Calculated properties

Within PBEsol+DMFT, La2Co3AgSi4 [C222] is found to have an electronic specific heat coefficient of 54.44 mJ/(mol K²). NbPd2 [Immm] (+3% uniaxial strain along [100]) was studied in PBEsol+DMFT, where its electronic specific heat coefficient equals 4.596 mJ/(mol K²).